DFT results

crystal & functional & result \\
\hline
BeTe (110)/GaAs (110) junction & r2SCAN+rVV10 with HSE06 band edges & valence band step from the substrate to the film -0.35 eV \\
SiGe (110)/K$_{2}$SiF$_{6}$ (110) junction & r2SCAN+rVV10 with HSE06 band edges & valence band step from the substrate to the film 6.92 eV; conduction band step from the substrate to the film -2.27 eV \\
NaBr (100)/ZnTe (100) junction, lattice match 2 & r2SCAN+rVV10 with HSE06 band edges & valence band step from the substrate to the film -2.70 eV; conduction band step from the substrate to the film 0.599 eV \\
Si (110)/BiAlO$_{3}$ (11-20) junction & r2SCAN+rVV10 with HSE06 band edges & valence band step from the substrate to the film 2.76 eV; conduction band step from the substrate to the film 0.196 eV \\